Crystal, Space group, Theory, Result, measured
cubic copper ruthenium oxide (Cu3Ru4O12), Im-3, r2SCAN+U, distance to the convex hull 0.0 meV/atom; density of states at the Fermi level 0.25 per eV per atom; bare Sommerfeld coefficient 11.0 mJ/(mol K²); density 6.56 g/cm3, -
cubic lithium platinum boride (Li2Pt3B), P4_332, DFT (r2SCAN), distance to the convex hull 0.0 meV/atom; atomization energy per atom 5.00 eV atom⁻¹; density of states at the Fermi level 0.30 per eV per atom; bare Sommerfeld coefficient 4.20 mJ/(mol K²); density 12.95 g/cm3; ΔEf with SOC -0.576 eV atom⁻¹, Sommerfeld coefficient = 7.2 mJ/(mol K²) (filled β-Mn type)
orthorhombic titanium diarsenide (TiAs2), Pnma, DFT (r2SCAN), distance to the convex hull 20 meV/atom; atomization energy per atom 4.16 eV atom⁻¹; density of states at the Fermi level 0.19 per eV per atom; bare Sommerfeld coefficient 1.38 mJ/(mol K²); density 6.50 g/cm3, -
orthorhombic zirconium ruthenium silicide (ZrRu4Si2), Pnma, DFT (r2SCAN), distance to the convex hull 0.0 meV/atom; atomization energy per atom 6.44 eV atom⁻¹; density of states at the Fermi level 0.22 per eV per atom; bare Sommerfeld coefficient 3.57 mJ/(mol K²); density 9.13 g/cm3, -
trigonal yttrium scandium cobalt germanide (YScCo2Ge2), P-3m1, DFT (r2SCAN), distance to the convex hull 21 meV/atom; atomization energy per atom 4.88 eV atom⁻¹; density of states at the Fermi level 0.36 per eV per atom; bare Sommerfeld coefficient 5.04 mJ/(mol K²); density 6.47 g/cm3, -
monoclinic EuVO3Cl, P2_1/c, DFT (r2SCAN), distance to the convex hull 0.0 meV/atom; atomization energy per atom 5.65 eV atom⁻¹; density of states at the Fermi level 0.83 per eV per atom; bare Sommerfeld coefficient 11.70 mJ/(mol K²); density 5.33 g/cm3, -
monoclinic lanthanum rhodium silicide (La3Rh2Si4), C2/m, DFT (r2SCAN), distance to the convex hull 53 meV/atom; atomization energy per atom 5.55 eV atom⁻¹; density of states at the Fermi level 0.63 per eV per atom; bare Sommerfeld coefficient 13.32 mJ/(mol K²); density 6.19 g/cm3, -
tetragonal chromium nitride (Cr4N), I4_1md, DFT (r2SCAN), distance to the convex hull 171 meV/atom; atomization energy per atom 3.92 eV atom⁻¹; density of states at the Fermi level 0.45 per eV per atom; bare Sommerfeld coefficient 5.25 mJ/(mol K²); density 6.09 g/cm3, -
tetragonal BaSr4Mg5 intermetallic, P4/mmm, DFT (r2SCAN), distance to the convex hull 40 meV/atom; atomization energy per atom 1.82 eV atom⁻¹; density of states at the Fermi level 0.85 per eV per atom; bare Sommerfeld coefficient 20.0 mJ/(mol K²); density 2.67 g/cm3, -
hexagonal Ti5Co intermetallic, P6_3/mmc, DFT (r2SCAN), distance to the convex hull 100 meV/atom; atomization energy per atom 4.73 eV atom⁻¹; density of states at the Fermi level 1.15 per eV per atom; bare Sommerfeld coefficient 16.32 mJ/(mol K²); density 5.18 g/cm3, -
Pd8Sn2Se, C2/m, DFT (r2SCAN), distance to the convex hull 62 meV/atom; atomization energy per atom 4.18 eV atom⁻¹; density of states at the Fermi level 0.39 per eV per atom; bare Sommerfeld coefficient 10.1 mJ/(mol K²); density 10.67 g/cm3; ΔEf with SOC -0.373 eV atom⁻¹, -
Rb3Co2Br8, R-3m, r2SCAN+U+rVV10, distance to the convex hull 68 meV/atom; density of states at the Fermi level 0.58 per eV per atom; bare Sommerfeld coefficient 17.8 mJ/(mol K²); density 3.87 g/cm3, -
tetragonal ScPtAg2 intermetallic, I4/mmm, DFT (r2SCAN), distance to the convex hull 85 meV/atom; atomization energy per atom 4.44 eV atom⁻¹; density of states at the Fermi level 0.40 per eV per atom; bare Sommerfeld coefficient 3.72 mJ/(mol K²); density 11.07 g/cm3; ΔEf with SOC -0.559 eV atom⁻¹, -
monoclinic KCr5Te6Se2, C2/m, r2SCAN+rVV10, distance to the convex hull 30 meV/atom; atomization energy per atom 3.50 eV atom⁻¹; density of states at the Fermi level 0.22 per eV per atom; bare Sommerfeld coefficient 7.1 mJ/(mol K²); density 5.67 g/cm3; ΔEf with SOC -0.634 eV atom⁻¹, -
BaAg2TeSe4, I222, r2SCAN+rVV10, distance to the convex hull 126 meV/atom; atomization energy per atom 3.30 eV atom⁻¹; density of states at the Fermi level 0.015 per eV per atom; bare Sommerfeld coefficient 0.32 mJ/(mol K²); density 5.83 g/cm3; ΔEf with SOC -0.562 eV atom⁻¹, -
trigonal InSnSeI, P3m1, r2SCAN+rVV10, distance to the convex hull 134 meV/atom; atomization energy per atom 2.96 eV atom⁻¹; density of states at the Fermi level 0.03 per eV per atom; bare Sommerfeld coefficient 0.24 mJ/(mol K²); density 5.50 g/cm3; ΔEf with SOC -0.385 eV atom⁻¹, -
YIrP, I41md, DFT (r2SCAN), distance to the convex hull 15 meV/atom; atomization energy per atom 6.22 eV atom⁻¹; density of states at the Fermi level 0.46 per eV per atom; bare Sommerfeld coefficient 3.24 mJ/(mol K²); density 9.26 g/cm3; ΔEf with SOC -1.338 eV atom⁻¹, -
hexagonal cerium thorium silicide (Ce2ThSi6), P6/mmm, DFT (r2SCAN), distance to the convex hull 4 meV/atom; atomization energy per atom 5.31 eV atom⁻¹; density of states at the Fermi level 0.66 per eV per atom; bare Sommerfeld coefficient 14.04 mJ/(mol K²); density 6.22 g/cm3; ΔEf with SOC -0.656 eV atom⁻¹, -
Cu2SeS3, Pm, DFT (r2SCAN), distance to the convex hull 34 meV/atom; atomization energy per atom 3.36 eV atom⁻¹; density of states at the Fermi level 0.44 per eV per atom; bare Sommerfeld coefficient 6.18 mJ/(mol K²); density 4.87 g/cm3, -
orthorhombic strontium iridium antimonide (SrIrSb), Pnma, DFT (r2SCAN), distance to the convex hull 122 meV/atom; atomization energy per atom 4.49 eV atom⁻¹; density of states at the Fermi level 0.53 per eV per atom; bare Sommerfeld coefficient 3.78 mJ/(mol K²); density 9.49 g/cm3; ΔEf with SOC -0.655 eV atom⁻¹, -
Y2BC2, I4/mmm, DFT (r2SCAN), distance to the convex hull 1 meV/atom; atomization energy per atom 6.52 eV atom⁻¹; density of states at the Fermi level 0.47 per eV per atom; bare Sommerfeld coefficient 5.50 mJ/(mol K²); density 4.88 g/cm3, -
Sr2Au3In6, P-62m, DFT (r2SCAN), distance to the convex hull 15 meV/atom; atomization energy per atom 3.12 eV atom⁻¹; density of states at the Fermi level 0.33 per eV per atom; bare Sommerfeld coefficient 8.6 mJ/(mol K²); density 8.46 g/cm3; ΔEf with SOC -0.563 eV atom⁻¹, -
orthorhombic Pt2Ag3Au3 intermetallic, Pmmm, DFT (r2SCAN), distance to the convex hull 42 meV/atom; atomization energy per atom 3.81 eV atom⁻¹; density of states at the Fermi level 0.30 per eV per atom; bare Sommerfeld coefficient 5.60 mJ/(mol K²); density 16.09 g/cm3; ΔEf with SOC -0.022 eV atom⁻¹, -
orthorhombic MnPtCu14 intermetallic, Amm2, DFT (r2SCAN), distance to the convex hull 48 meV/atom; atomization energy per atom 4.01 eV atom⁻¹; density of states at the Fermi level 0.29 per eV per atom; bare Sommerfeld coefficient 10.7 mJ/(mol K²); density 9.89 g/cm3; ΔEf with SOC -0.045 eV atom⁻¹, -